Calculations on Y2ScRu in Pnma with r2SCAN meta-GGA (remark: metallic, and in good metals electrons carry most of the heat) yield a ratio of bulk to shear moduli (K/G) of 2.12, a longitudinal elastic wave velocity (v_l) of 4.48 km/s, a transverse speed of sound of 2.41 km/s, an average sound velocity of 2.69 km/s, a Debye temp. of 274 K and a theoretical minimum κ_L of 0.60 W/mK.